DFT results

* RbTl2VSe4 in I-42m: r2SCAN+rVV10 calculated least direct gap with spin-orbit coupling 1.71 eV
* AuGaSe2 in Cc: r2SCAN+rVV10 calculated least direct gap with spin-orbit coupling 1.54 eV
* C12H22O4Pb in P-1: r2SCAN+rVV10 calculated least direct gap with spin-orbit coupling 4.39 eV
* magnesium mercury bromide (MgHg2Br6) in C2/m: r2SCAN+rVV10 calculated least direct gap with spin-orbit coupling 2.65 eV
* C16H14N2O4Pb in C2/c: r2SCAN+rVV10 calculated least direct gap with spin-orbit coupling 2.32 eV
* magnesium gallium telluride (Mg2Ga2Te5) in P-3m1: r2SCAN+rVV10 calculated least direct gap with spin-orbit coupling 0.20 eV